Experimentally, ZnO (P63mc) has a surface electron affinity of 4.5 eV. LDA gives the (001) face of zinc oxide (ZnO) (No. 62) (thickness t = 10.4 Å) an E_vac − E_CBM of 4.7 eV.
HSE06 gives the (061) Cs3AlGe2O7 surface (No. 15) (terminated by half a plane of O over AlO (out of CsAlGe2O2), Cs, CsGe2O (out of CsAlGe2O2), half a plane of O and CsO, from the bulk band edges) an E_vac − E_CBM of 1.1 eV.
r²SCAN predicts that the (010) surface of RbLiF2 (C2/c) (ending in 2 Rb over F, from the bulk band edges) has an E_vac − E_CBM of -0.9 eV.
r²SCAN predicts that the (001) face of thallium iron bromide (TlFeBr4) (No. 52) (thickness t = 15.2 Å) (remark: not the ground state) has an E_vac − E_CBM of 5.5 eV.
r²SCAN predicts that the (01-12) surface of GaZr2(PO4)3 (R-3c) (ending in half a plane of GaO2 over PO2, from the bulk band edges) has an E_vac − E_CBM of 2.8 eV.
r²SCAN gives the (100) surface of Ni2PtF8 (C2/m) (9.2 Å film) (remark: not the ground state) an E_vac − E_CBM of 5.6 eV.
r²SCAN gives the (01-12) face of scandium oxide (Sc2O3) (No. 167) (terminated by O over Sc, from the bulk band edges) an E_vac − E_CBM of 1.2 eV.
r²SCAN gives the (100) La3AsO3 surface (No. 12) (terminated by O over La, from the bulk band edges) an E_vac − E_CBM of 1.4 eV.
HSE06 gives the (10-2) CsCN5 surface (No. 14) (terminated by half a plane of N over N, from the bulk band edges) an E_vac − E_CBM of 2.6 eV.
HSE06 predicts that the (011) face of lanthanum yttrium telluride (LaYTe3) (No. 63) (terminated by Te over Te and Te, from the bulk band edges) has an E_vac − E_CBM of 5.0 eV.
HSE06 gives the (20-1) face of strontium copper hafnium sulfide (Sr2Cu2HfS5) (No. 12) (terminated by half a plane of HfS2 over Cu, from the bulk band edges) an E_vac − E_CBM of 5.0 eV.
HSE06 predicts that the (21-34) face of bismuth indium oxide (Bi3InO6) (No. 148) (terminated by O over O and Bi2O, from the bulk band edges) has an E_vac − E_CBM of 2.2 eV.
HSE06 predicts that the (100) normal spinel MgGa2O4 surface (terminated by half a plane of Mg over 2 O, from the bulk band edges) has an E_vac − E_CBM of 2.5 eV.
HSE06 predicts that the (110) face of calcium aluminum phosphide (Ca3Al2P4) (No. 15) (terminated by Ca over P, from the bulk band edges) has an E_vac − E_CBM of 1.9 eV.
HSE06 gives the (100) face of sodium lithium beryllium fluoride (Na2LiBe2F7) (No. 113) (terminated by F over BeF, from the bulk band edges) an E_vac − E_CBM of 0.6 eV.
HSE06 predicts that the (10-13) surface of SrAl12O19 (P63/mmc) (ending in Al (out of 3 Al) over half a plane of O and Al3O4, from the bulk band edges) has an E_vac − E_CBM of 0.7 eV.
HSE06 gives the (110) face of silver zinc aluminum telluride (AgZn2AlTe4) (No. 121) (terminated by Te over 2 Zn, from the bulk band edges) an E_vac − E_CBM of 3.6 eV.
r²SCAN gives the (10-11) surface of SrBi2O6 (P-31m) (ending in O over O and Bi, from the bulk band edges) an E_vac − E_CBM of 5.9 eV.
HSE06 predicts that the (100) cubic BAs surface (No. 216) (terminated by half a plane of As over B, from the bulk band edges) has an E_vac − E_CBM of 3.5 eV.
r²SCAN predicts that the (331) face of plutonium oxide (PuO2) (No. 225) (terminated by O over Pu, from the bulk band edges) has an E_vac − E_CBM of 3.5 eV.
HSE06 gives the (0001) surface of BiScWO6 (P-31c) (ending in half a plane of Bi over 3 O, from the bulk band edges) an E_vac − E_CBM of 2.9 eV.
HSE06 predicts that the (1-12) Ge4Se3S surface (No. 2) (terminated by SeS over 2 Se and 4 Ge, from the bulk band edges) has an E_vac − E_CBM of 4.0 eV.
r²SCAN+SOC predicts that the (010) face of barium calcium fluoride (Ba2CaF6) (No. 71) (thickness t = 11.9 Å) has an E_vac − E_CBM of 2.7 eV.
HSE06 gives the (010) face of zinc manganese telluride (Zn4MnTe5) (No. 8) (terminated by Zn4MnTe5 over Zn4MnTe5, from the bulk band edges) an E_vac − E_CBM of 3.3 eV.
r²SCAN+rVV10 predicts that the (001) AgBO2 surface (No. 15) (thickness t = 7.6 Å) has an E_vac − E_CBM of 4.1 eV.
HSE06 gives the (10-12) face of strontium zinc arsenide (SrZn2As2) (No. 164) (terminated by As over Zn, from the bulk band edges) an E_vac − E_CBM of 3.3 eV.
HSE06 predicts that the (010) surface of ScInN2 (Pmc21) (6.1 Å film) has an E_vac − E_CBM of 3.5 eV.
PBEsol gives the (100) Na2CN2 surface (No. 12) (thickness t = 7.1 Å) an E_vac − E_CBM of 1.8 eV.
r²SCAN+D4+SOC gives the (10-10) CsIBr2 surface (No. 166) (thickness t = 3.7 Å) (remark: doubtful: a label or description may not fit the structure that was computed) an E_vac − E_CBM of 3.7 eV.
HSE06 gives the (010) face of platinum tin selenide (PtSnSe) (No. 29) (terminated by Se over Pt, from the bulk band edges) an E_vac − E_CBM of 5.1 eV.
HSE06 gives the (100) surface of CoPSe (Pbca) (ending in PSe over Co, from the bulk band edges) an E_vac − E_CBM of 4.3 eV.
HSE06 gives the (010) Cs2TeO2F4 surface (No. 12) (thickness t = 12.5 Å) an E_vac − E_CBM of 2.1 eV.